First-principles data

β-cobalt
functional: PBE
cell volume (4 atoms): 43.64 Å³

LiZrPt2 [P4/mmm]
functional: LDA
unit cell volume: 61.73 Å³
number of atoms in the cell: 4
volume per atom: 15.43 Å³

Sn2Au4Se3STe2 [P1]
functional: r²SCAN
conventional cell volume: 349.1 Å³
number of formula units Z: 1

rocksalt potassium hydride
functional: vdW-DF-cx
unit cell volume: 181.1 Å³
number of atoms in the cell: 8

Os2CsS6 [Fd-3m]
functional: PBE
cell volume V: 1800 Å³
number of formula units Z: 8
volume per atom: 24.99 Å³

B-phase vanadium dioxide
functional: PBEsol
cell volume: 265.4 Å³
number of atoms in the cell: 24

copper monotelluride (CuTe) [Fm-3m]
functional: LDA
unit-cell volume (Z = 4): 156.4 Å³

CdB26N26 [P321]
functional: r2SCAN+D4
unit-cell volume: 691.1 Å³
number of formula units Z: 1
volume per atom: 13.04 Å³

OI-hafnium oxide
functional: PET-OMAD-S (machine-learned potential)
cell volume (24 atoms): 260.3 Å³
volume per atom: 10.85 Å³

MnHfB4 [Cmmm]
functional: r²SCAN
cell volume: 209.8 Å³
number of formula units Z: 4
volume per atom: 8.740 Å³

Al2AsSb [P3m1]
functional: LDA
unit cell volume (4 atoms): 101.1 Å³

CuCeSiH [P-3m1]
functional: PBE
volume of the unit cell (Z = 2): 120.4 Å³